Calculated properties

formula	space group	functional	result
Er2GeCl2	No. 164	r²SCAN+rVV10 shifted to the HSE06 gap	refractive index at long wavelengths 3.42; electronic permittivity 11.7; refractive index at 589 nm 2.47; birefringence at long wavelengths 1.118; birefringence at 589 nm 0.741; onset of direct absorption at 1 per μm 0.94 eV
Ga2KCl7	No. 33	r²SCAN+rVV10 shifted to the HSE06 gap	refractive index at long wavelengths 1.69; electronic permittivity 2.87; refractive index at 589 nm 1.72; birefringence at long wavelengths 0.002; birefringence at 589 nm 0.002; Abbe number 44